Simulation summary

[DFT-PBEsol] CsAuS2 (space group No. 127): cell volume V (8 atoms) = 228.5 Å³, volume per atom = 28.56 Å³
[DFT (LDA)] SnZnSSe (space group No. 160): cell volume V (hexagonal axes, Z = 3) = 276.1 Å³